{"formula": "Li2Ba3V2O7Cl4", "sg": "C2/m", "xc": "r2SCAN meta-GGA", "energy above the convex hull [meV atom⁻¹]": 0.0, "atomisation energy per atom [eV atom⁻¹]": 5.27, "theoretical density [g/cm3]": 3.87}
{"formula": "KCeGaS4", "sg": "P2_1/m", "xc": "r2SCAN+rVV10", "energy above the convex hull [meV atom⁻¹]": 79, "atomisation energy per atom [eV atom⁻¹]": 4.47, "theoretical density [g/cm3]": 3.63}
{"formula": "RbTlZn2Cl6", "sg": "C2/c", "xc": "r2SCAN+rVV10", "energy above the convex hull [meV atom⁻¹]": 5, "atomisation energy per atom [eV atom⁻¹]": 3.03, "theoretical density [g/cm3]": 4.05, "formation energy with SOC [eV atom⁻¹]": -1.569}
{"formula": "Co2FeF6", "sg": "C2/m", "xc": "r2SCAN+U", "energy above the convex hull [meV atom⁻¹]": 31, "theoretical density [g/cm3]": 4.53}
{"formula": "TlCu(CO3)(OH)", "sg": "P6_3/m", "xc": "r2SCAN+rVV10", "energy above the convex hull [meV atom⁻¹]": 14, "atomisation energy per atom [eV atom⁻¹]": 4.63, "theoretical density [g/cm3]": 5.64, "formation energy with SOC [eV atom⁻¹]": -1.120}
{"formula": "TlAgF4", "sg": "Cmmm", "xc": "r2SCAN meta-GGA", "energy above the convex hull [meV atom⁻¹]": 44, "atomisation energy per atom [eV atom⁻¹]": 3.11, "theoretical density [g/cm3]": 6.43, "formation energy with SOC [eV atom⁻¹]": -1.679}
{"formula": "Tl8HfMo6O24", "sg": "C2/m", "xc": "r2SCAN meta-GGA", "energy above the convex hull [meV atom⁻¹]": 0.0, "atomisation energy per atom [eV atom⁻¹]": 5.14, "theoretical density [g/cm3]": 6.53, "formation energy with SOC [eV atom⁻¹]": -1.894}
{"formula": "LaBS3", "sg": "C2/m", "xc": "r2SCAN meta-GGA", "energy above the convex hull [meV atom⁻¹]": 101, "atomisation energy per atom [eV atom⁻¹]": 5.25, "theoretical density [g/cm3]": 4.15}
{"formula": "Na3PtO4", "sg": "P2/c", "xc": "r2SCAN meta-GGA", "energy above the convex hull [meV atom⁻¹]": 8, "atomisation energy per atom [eV atom⁻¹]": 3.83, "theoretical density [g/cm3]": 5.86, "formation energy with SOC [eV atom⁻¹]": -1.312}
{"formula": "CuScSe2", "sg": "C2/m", "experiment": "CuScSe2 (trigonal, P-3): density = 5.39 g/cm³ (X-ray)", "xc": "r2SCAN meta-GGA", "energy above the convex hull [meV atom⁻¹]": 35, "atomisation energy per atom [eV atom⁻¹]": 4.50, "theoretical density [g/cm3]": 5.26}
{"formula": "Y2Si3O3N4", "sg": "P-421m", "xc": "r2SCAN meta-GGA", "energy above the convex hull [meV atom⁻¹]": 26, "atomisation energy per atom [eV atom⁻¹]": 6.50, "theoretical density [g/cm3]": 4.30}
{"formula": "SrPbSiS4", "sg": "P2_1/m", "xc": "r2SCAN+rVV10", "energy above the convex hull [meV atom⁻¹]": 14, "atomisation energy per atom [eV atom⁻¹]": 4.45, "theoretical density [g/cm3]": 4.44, "formation energy with SOC [eV atom⁻¹]": -1.242}
{"formula": "C12H30CdI10N6O6", "sg": "P-1", "xc": "r2SCAN+rVV10", "energy above the convex hull [meV atom⁻¹]": 126, "atomisation energy per atom [eV atom⁻¹]": 3.88, "theoretical density [g/cm3]": 3.06, "formation energy with SOC [eV atom⁻¹]": -0.427}
{"formula": "Na2ScPuTe4", "sg": "P2/m", "xc": "r2SCAN+rVV10", "energy above the convex hull [meV atom⁻¹]": 13, "atomisation energy per atom [eV atom⁻¹]": 3.90, "theoretical density [g/cm3]": 5.75, "formation energy with SOC [eV atom⁻¹]": -1.357}
{"formula": "ordered Ba0.8Sr0.2Te", "sg": "I4/mmm", "xc": "r2SCAN+rVV10", "energy above the convex hull [meV atom⁻¹]": 11, "atomisation energy per atom [eV atom⁻¹]": 4.42, "theoretical density [g/cm3]": 5.04, "formation energy with SOC [eV atom⁻¹]": -2.081}
{"formula": "K3Mn2Br2F5", "sg": "I4/mmm", "xc": "r2SCAN+U", "energy above the convex hull [meV atom⁻¹]": 20, "theoretical density [g/cm3]": 3.51}
{"formula": "SrCuCo2F8", "sg": "Cmmm", "xc": "r2SCAN+U", "energy above the convex hull [meV atom⁻¹]": 89, "theoretical density [g/cm3]": 4.34}
{"formula": "KYbBi", "sg": "P4/nmm", "xc": "r2SCAN+rVV10", "energy above the convex hull [meV atom⁻¹]": 3, "atomisation energy per atom [eV atom⁻¹]": 2.69, "theoretical density [g/cm3]": 5.96, "formation energy with SOC [eV atom⁻¹]": -0.751}
{"formula": "MnTiO3", "sg": "P-1", "experiment": "MnTiO3 (R-3): density = 4.54 g/cm³ (298 K)", "xc": "r2SCAN+U", "energy above the convex hull [meV atom⁻¹]": 61, "theoretical density [g/cm3]": 4.47}
{"formula": "Cu13SnVAs2S16", "sg": "Cc", "xc": "r2SCAN meta-GGA", "energy above the convex hull [meV atom⁻¹]": 19, "atomisation energy per atom [eV atom⁻¹]": 3.80, "theoretical density [g/cm3]": 4.63, "formation energy with SOC [eV atom⁻¹]": -0.420}
{"formula": "Y3InS6", "sg": "Pnnm", "xc": "r2SCAN meta-GGA", "energy above the convex hull [meV atom⁻¹]": 12, "atomisation energy per atom [eV atom⁻¹]": 5.24, "theoretical density [g/cm3]": 4.45}
{"formula": "KLiPu2Te4", "sg": "Cmcm", "xc": "r2SCAN+rVV10", "energy above the convex hull [meV atom⁻¹]": 16, "atomisation energy per atom [eV atom⁻¹]": 3.87, "theoretical density [g/cm3]": 6.48, "formation energy with SOC [eV atom⁻¹]": -1.346}
{"formula": "Tl2Pb2Se3", "sg": "C2/m", "xc": "r2SCAN+rVV10", "energy above the convex hull [meV atom⁻¹]": 32, "atomisation energy per atom [eV atom⁻¹]": 3.25, "theoretical density [g/cm3]": 8.29, "formation energy with SOC [eV atom⁻¹]": -0.452}
{"formula": "Au3P11", "sg": "Cm", "xc": "r2SCAN meta-GGA", "energy above the convex hull [meV atom⁻¹]": 20, "atomisation energy per atom [eV atom⁻¹]": 3.47, "theoretical density [g/cm3]": 5.58, "formation energy with SOC [eV atom⁻¹]": -0.077}